[r2SCAN with spin-orbit coupling, self-consistent] trigonal Cr3TiTe6 (P-31m, No. 162): K (self-consistent r2SCAN+SOC) = -3.78 MJ/m³, E_MCA per magnetic atom (self-consistent r2SCAN+SOC) = -1.508 meV